Computed values

With PET-OMAD-S+D3(BJ) (machine-learned potential), we obtain for tetragonal HgZn3Te4 (I-42m) a formation energy of -0.24 eV per atom.
Calculations on rhombohedral Zr2Ti2C3N (R-3m) with DFT-PBEsol yield a formation energy of -1.13 eV per atom.